Simulation summary

- ZnMnTeSe [#160]: r2SCAN+rVV10 volume of the unit cell (hexagonal axes) 317.4 Å³, number of formula units Z 3
- Li2GeSe3 [Cmc21]: r2SCAN volume of the unit cell (Z = 4) 574.3 Å³
- Li$_2$IrTeSe$_5$ [#2]: r2SCAN volume of the unit cell (18 atoms) 404.6 Å³, volume per atom 22.48 Å³
- GeSb$_2$Se$_2$Te$_2$ [#160]: rev-vdW-DF2 volume of the unit cell (hexagonal axes, 21 atoms) 598.7 Å³, volume per atom 28.51 Å³